Formula & Space group & Theory & 300 K resistivity of 8-nm-wide square nanowires calculated with the r²SCAN functional [μΩ-cm] \\
\hline
AlPdO2 & R-3m & r²SCAN & 10.9 \\
Al2Zn2Th & I4/mmm & r²SCAN & 50.9 \\
Pt4Cd2Si & P4/mmm & r²SCAN & 14.2 \\
AuCu3-type Pd3Lu & - & r²SCAN & 19.8 \\